Calculated properties

1. HfCrB4 (010) surface in Cmmm: r²SCAN E_vac − EF 4.6 eV
2. Cu2CdSnTe3Se (010) surface in Cm, Cu termination above 2 Te, from the bulk band edges: HSE VBM depth below vacuum 5.7 eV
3. LaCu2SnGe in I4mm: HSE theoretical E_gap 0.0 eV
4. chalcopyrite BeSiAs2 in I-42d, As on Si's site, in the growth that favours it most: r2SCAN with HSE06 band edges defect formation enthalpy with the Fermi energy at midgap 0.82 eV
5. rock-salt PbTe in Fm-3m: r²SCAN formation energy -0.5 eV/atom [measured: formation enthalpy = -68.6 kJ/mol (altaite, 298.15 K)]
6. GeNb3O6 (0001) surface in P63/mcm, a half-occupied layer of Ge termination above 3 O: r²SCAN directionally averaged tensile surface stress 0.1 N/m
7. Cd3Be2Se5 in Imm2: HSE theoretical E_gap 2.2 eV
8. Ba2CuGa7 in P4mm: r²SCAN spectral width of the hyperbolic regime 0.00 eV, average imaginary part of the interband relative permittivity (800–2500 nm) 30
9. In3AlP4 in P-43m, P on Al's site: r2SCAN with HSE06 band edges zero-phonon line for hole capture in charge state +1 1.09 eV, reorganisation energy λ for hole capture by a centre of charge +1 0.26 eV, mean phonon energy Eph for capture of a hole by the +1 charge state 33 meV, lower bound on the Huang–Rhys factor S for hole capture in charge state +1 7.9, classical activation barrier to radiationless hole capture at a centre of charge +1 0.64 eV, luminescence band maximum for radiative capture of a hole by the defect with charge +1 0.82 eV
10. Pt2CuAu in I4/mmm, in the unit cell of Pt2CuZn: r²SCAN mean nearest-neighbour (NN) spacing 2.646 angstrom, average distance from the Au site to its 12 nearest neighbors 2.700 angstrom
11. cubic Rb3Bi in Fm-3m: r2SCAN+rVV10 average QTAIM atomic volume of Rb 32.8 Å3, average QTAIM atomic volume of Bi 77.4 Å3
12. CaAlIn5 in P4/mmm: vdW-DF density of states within about 0.2 eV of the Fermi energy 0.369 states/eV per atom
13. TiNbPd2 in P4/mmm: r²SCAN 3d-projected electron count per Ti site in the occupied bands 2.8, Ti 3d-band center vs. EF (occupied states) -1.83 eV, 4d-projected electron count per Nb site in the occupied bands 4.2, Nb 4d-band center vs. EF (occupied states) -2.17 eV, 4d-projected electron count per Pd site in the occupied bands 9.2, Pd 4d-band center vs. EF (occupied states) -3.79 eV
14. ZrGe2(010) deposited on Ru(10-10): r2SCAN+rVV10 minimum atom–atom distance between film and substrate 2.55 angstrom
15. ZnCoPuO6 in P-31c: r2SCAN+U formation energy -1.9 eV/atom
16. GaAlH4SeSBrCl5 in P1: r²SCAN clamped-ion permittivity ε∞ computed with the r2SCAN functional 2.93
17. BaTi8S16 in P-3m1: r2SCAN+rVV10 dNN(Ti–S) 2.40 angstrom, dNN(Ba–S) 3.12 angstrom
18. Sr4Ca4Mg in I4/mmm: r²SCAN bulk modulus 15 GPa
19. In7Sn2 in P-31m: r²SCAN CIE 1976 lightness 95, CIE a* 0.00, b* coordinate in CIELAB colour space 0.00, chroma C* 0.00
20. double perovskite Ba2ZnMoO6: r²SCAN cell volume per atom 13 Å^3/atom
21. GaSe in C2/m, Ga vacancy (VGa), 4i site at (0.25, 0, 0.7): HSE (remark: further charges may be stable) (+/-) charge transition level above the VBM 0.50 eV, (+/-) charge transition level below the CBM 1.66 eV, (-/3-) charge transition level above the VBM 2.04 eV, (-/3-) charge transition level below the CBM 0.12 eV
22. Ag3PO4 in R3c: r²SCAN (remark: signs depend on the cell's orientation) electrooptic constant r13 -3.46 pm/V, electrooptic constant r22 1.68 pm/V, electrooptic constant r51 -1.13 pm/V, electrooptic constant r33 -0.01 pm/V
23. BaMn3(P2O7)2 in P21/c, temperature: 300 K: r2SCAN+U frequency below which phonons contribute 50% of κL 51 cm^-1, frequency below which phonons contribute 90% of κL 159 cm^-1
24. RaYF5 in C2/c: r²SCAN 4d-projected electron count per Y site in the occupied bands 0.9, VBM-referenced center of mass of the occupied Y 4d partial DOS -1.93 eV, 2p-projected electron count per F site in the occupied bands 5.7, VBM-referenced center of mass of the occupied F 2p partial DOS -1.13 eV